GaTl3Co4Lu4 in #25, double counting: fixed, kelvin: 600 | PBEsol+DMFT at 600 K with a fixed double counting | magnetic-ion contribution to the states at the poorer edge of the DMFT gap (0 if there is no gap or a wide band sets it) 0.00 %
BaP4O11 in #14 | r2SCAN shifted to the HSE06 gap | index of refraction along c at a wavelength of 589 nm 1.47 | n (E ∥ b, λ = 589 nm) 1.49 | refractive index along a* (λ = 589 nm) 1.51
V12Mo2SiGe in Fm-3 | vdW-DF2 | cell volume per atom 14 Å3/atom
RhTi3Te6 in R-3 | r2SCAN meta-GGA | interband imaginary permittivity ε″ at 0.5 eV 56 | interband imaginary permittivity ε″ at 0.75 eV 38 | interband imaginary permittivity ε″ at 1 eV 19 | interband imaginary permittivity ε″ at 1.25 eV 17 | interband imaginary permittivity ε″ at 1.5 eV 19 | interband imaginary permittivity ε″ at 2 eV 14
SrBa2O3 in #70 | r2SCAN meta-GGA | F_vib(50 K) 33 meV atom⁻¹ | F_vib(100 K) 29 meV atom⁻¹ | F_vib(200 K) 10 meV atom⁻¹ | F_vib(298 K) -20 meV atom⁻¹ | F_vib(600 K) -153 meV atom⁻¹ | F_vib(1000 K) -389 meV atom⁻¹
BeNa2SiO4 in #14, Be on the Si site (Be_Si) | r2SCAN with HSE06 band edges (remark: further charges may be stable) | zero-phonon line energy E_ZPL for capture of a hole by the defect with charge -2 3.30 eV | E_rel (h⁺ capture at q = -2) 1.08 eV | average phonon energy for hole capture in charge state -2 71 meV | lower-bound Huang-Rhys factor for capture of a hole by the defect with charge -2 15.3 | classical energy barrier for hole capture by multiphonon emission at charge -2 1.14 eV | emission peak energy for radiative hole capture in charge state -2 2.22 eV
SnPt2Hf2Ge in #6 | r2SCAN meta-GGA | electron occupation of the 5d subshell per hafnium atom 2.9 | centroid of the occupied Hf 5d PDOS (E_VBM = 0) -2.63 eV | electron occupation of the 5d subshell per platinum atom 8.8 | centroid of the occupied Pt 5d PDOS (E_VBM = 0) -4.21 eV | electron occupation of the 5s subshell per tin atom 1.3 | centroid of the occupied Sn 5s PDOS (E_VBM = 0) -7.94 eV
SrTl2O2 in #166 | r2SCAN+rVV10 | effective mass of electrons 0.28 mₑ
FeScBC in #129 | r2SCAN meta-GGA | bulk modulus B_0 165 GPa
Ga2CuPd4Y in #166 | r2SCAN meta-GGA | minimum Pd–Cu interatomic distance 2.47 Å | minimum Pd–Ga interatomic distance 2.58 Å | minimum Y–Pd interatomic distance 2.94 Å
ZnAs2 in #96 | r2SCAN shifted to the HSE06 gap | theoretical onset energy in excess of the band gap E_g 0.20 eV | E_onset (direct absorption, α = 10/μm) 2.27 eV | direct absorption coefficient at 589 nm 1.8 per μm | maximum theoretical PV efficiency for a 0.5-micrometer-thick absorber (direct absorption only) 21.9 %
SnMgLa2O6 in #14 | DD-r2SCANH with spin-orbit coupling | theoretical bandgap energy 6.9 eV
EuTlPS4 in #62 | r2SCAN+rVV10 | E_f -1.1 eV per atom
RhNiAsO6 in #163 | r2SCAN+U | Drude plasma frequency 0.90 eV | rms band velocity at the Fermi level 1.57 ×10⁵ m/s | ρ_0 × λ 110 ×10⁻¹⁶ Ω m² | ħω_p,min 0.61 eV | largest principal plasma frequency 1.01 eV | ρλ along the most favorable axis 91.0 ×10⁻¹⁶ Ω m²
AlYCO in #166 | r2SCAN+rVV10 | cell volume per atom 13 Å3/atom
NaRbI2O6 in #6 | SevenNet-l3i5 (machine-learned potential) | lowest optical phonon frequency at Γ (imaginary shown as negative) -48.62 cm⁻¹